At the r2SCAN+rVV10 level, TaRu(110) [P4/mmm] with a Ta₂Ni(110) [I4/mcm] overlayer shows a W_sep of 5.60 J m-2, a d_min (film–substrate) of 2.47 Å and a work function difference (Ta₂Ni minus TaRu) of -0.76 eV.
At the r2SCAN+rVV10 level, Fm-3m Au(111) on Ibam SiSe2(100), fit 2 (remark: this method failed a lab check: work of separation) shows a W_sep of 0.293 J m-2.
According to r2SCAN+rVV10, InGaZnO₄(112̄0) [R3m] with a NiB(010) [Cmcm] overlayer (remark: this method failed a lab check: work of separation) has a W_sep of 1.18 J m-2.
At the r2SCAN+rVV10 level, Fe₃Al₂Si₄(001) [Cmcm] with a Ti₃SiC₂(0001) [P6₃/mmc] overlayer shows a W_sep of 4.33 J m-2, a d_min (film–substrate) of 2.47 Å and a work function difference (Ti₃SiC₂ minus Fe₃Al₂Si₄) of 0.23 eV.
At the r2SCAN+rVV10 level, GaAs(110) [F4̄3m] with a PrHg(110) [Pm3̄m] overlayer (remark: this method failed a lab check: work of separation) shows a W_sep of 1.87 J m-2.
According to r2SCAN+rVV10, NdSe₂(100) [P2₁/c] with a NaBr(100) [Fm3̄m] overlayer has a W_sep of 0.649 J m-2, a d_min (film–substrate) of 2.81 Å and an interface dipole of -1.47 eV.
According to r2SCAN+rVV10, NdGaO₃(100) [Pnma] with an AlP(110) [F4̄3m] overlayer has a W_sep of 2.08 J m-2, a d_min (film–substrate) of 1.83 Å and an interface dipole of 1.76 eV.
At the r2SCAN+rVV10 level, Ti₅Al₂C₃(0001) [R3̄m] with an YAg(111) [Pm3̄m] overlayer shows a W_sep of 2.88 J m-2, a d_min (film–substrate) of 2.80 Å and a work function difference (YAg minus Ti₅Al₂C₃) of -1.48 eV.
According to r2SCAN+rVV10, Cu₂HgGeS₄(110) [I4̄2m] with a CuSe₂(010) [Pnnm] overlayer (remark: this method failed a lab check: work of separation) has a W_sep of 0.62 J m-2.
At the r2SCAN+rVV10 level, GeSb₂Te₄(0001) [R3̄m] with a HfO₂(010) [Pbca] overlayer shows a W_sep of 0.40 J m-2, a d_min (film–substrate) of 2.91 Å and an interface dipole of 0.65 eV.
According to r2SCAN+rVV10, BaZrO₃(100) [Pm3̄m] with a TiO₂(100) [P4₂/mnm] overlayer has a W_sep of 1.23 J m-2, a d_min (film–substrate) of 1.78 Å and an interface dipole of 1.50 eV.
According to r2SCAN+rVV10, Fm-3m NbN(100) on Fd-3m ZnFe2O4(100) (remark: this method failed a lab check: work of separation) has a W_sep of 2.37 J m-2.
At the r2SCAN+rVV10 level, Au(111) deposited on fluorite-type CdF₂(111) (remark: this method failed a lab check: a work of adhesion's change between two substrates) shows a W_sep of 0.62 J m-2, an effective work of adhesion min(W_sep, 2γ_metal) of 0.62 J m-2 and a wetting angle of 119 degrees.
At the r2SCAN+rVV10 level, LaAsTe(001) [Pnma] with a TaBO₄(110) [I4₁/amd] overlayer shows a W_sep of 0.74 J m-2, a d_min (film–substrate) of 2.42 Å and an interface dipole of 1.12 eV.
At the r2SCAN+rVV10 level, P4mm BaTiO3(110) on P42/mnm MnF2(100) shows a W_sep of 1.38 J m-2, a d_min (film–substrate) of 1.98 Å and an interface dipole of -1.21 eV.
According to r2SCAN+rVV10, InSe(0001) [R3m] with a KHoS₂(0001) [R3̄m] overlayer has a W_sep of 0.242 J m-2, a d_min (film–substrate) of 3.51 Å and an interface dipole of -2.01 eV.
According to r2SCAN+rVV10, ZnSnAs₂(101) [I4̄2d] with a CdGeAs₂(101) [I4̄2d] overlayer, coincidence cell 2 has a W_sep of 1.48 J m-2, a closest approach of atoms across the junction of 2.45 Å and an interface dipole of -0.16 eV.
According to r2SCAN+rVV10, bilayer TeO₂ has a work of separation W_sep of 0.436 J m-2, a shear-mode force constant per unit area of 37.0 GPa/nm and a spacing between the closest atomic planes of the two layers of 2.075 Å.
At the r2SCAN+rVV10 level, Cu(111) deposited on SnO2-terminated cubic perovskite-type BaSnO₃(001) (remark: this method failed a lab check: a work of adhesion's change between two substrates) shows a W_sep of 1.54 J m-2, an effective work of adhesion min(W_sep, 2γ_metal) of 1.54 J m-2 and a wetting angle of 100 degrees.
At the r2SCAN+rVV10 level, BeTe(110) [F4̄3m] with a CdS(110) [F4̄3m] overlayer shows a W_sep of 1.35 J m-2, a d_min (film–substrate) of 2.07 Å and an interface dipole of -0.130 eV.
At the r2SCAN+rVV10 level, Pnma NiSi(011) on Pnma Sb2Se3(101) (remark: this method failed a lab check: work of separation) shows a W_sep of 1.10 J m-2.
At the r2SCAN+rVV10 level, Al₂O₃(011̄2) [R3̄c] with a Fe₄N(111) [Pm3̄m] overlayer (remark: this method failed a lab check: work of separation) shows a W_sep of 1.71 J m-2.
According to r2SCAN+rVV10, I-42d ZnSnAs2(110) on F-43m GaAs(110) has a W_sep of 1.63 J m-2, a d_min (film–substrate) of 2.42 Å and an interface dipole of -0.0188 eV.
At the r2SCAN+rVV10 level, P4/nmm NdOBr(001) on Fm-3m CaS(100) shows a W_sep of 0.475 J m-2, a d_min (film–substrate) of 3.01 Å and an interface dipole of 0.187 eV.
According to r2SCAN+rVV10, Ti₂AlN(0001) [P6₃/mmc] with a NbO(100) [Pm3̄m] overlayer has a W_sep of 4.03 J m-2, a d_min (film–substrate) of 2.43 Å and a work function difference (NbO minus Ti₂AlN) of -1.41 eV.
At the r2SCAN+rVV10 level, Ta₂Si(101) [I4/mcm] with a Mo₂C(111) [Pbcn] overlayer shows a W_sep of 4.96 J m-2, a d_min (film–substrate) of 2.25 Å and a work function difference (Mo₂C minus Ta₂Si) of 0.06 eV.
According to r2SCAN+rVV10, Au(111) on Hf-ended SrHfO3(101) (orthorhombic perovskite structure) (remark: this method failed a lab check: a work of adhesion's change between two substrates) has a W_sep of 1.04 J m-2, an effective work of adhesion min(W_sep, 2γ_metal) of 1.04 J m-2 and a wetting angle of 99 degrees.
According to r2SCAN+rVV10, I41/amd Sn(110) on Pa-3 CuS2(100) has a W_sep of 0.815 J m-2, a d_min (film–substrate) of 2.66 Å and a work function difference (Sn minus CuS₂) of -0.736 eV.
According to r2SCAN+rVV10, I4/mmm La2BiO2(103) on Fm-3m Li2S(110) (remark: this method failed a lab check: work of separation) has a W_sep of 0.68 J m-2.
According to r2SCAN+rVV10, SnO₂(100) [P4₂/mnm] with a HfGeO₄(001) [I4₁/a] overlayer has a W_sep of 0.644 J m-2, a d_min (film–substrate) of 2.15 Å and an interface dipole of -0.547 eV.
According to r2SCAN+rVV10, Pm-3m HfRu(111) on Fm-3m CdF2(111) (remark: this method failed a lab check: work of separation) has a W_sep of 1.98 J m-2.
At the r2SCAN+rVV10 level, LaCd(110) [Pm3̄m] with a MoSi₂(110) [I4/mmm] overlayer shows a W_sep of 2.54 J m-2, a d_min (film–substrate) of 2.75 Å and a work function difference (MoSi₂ minus LaCd) of 0.876 eV.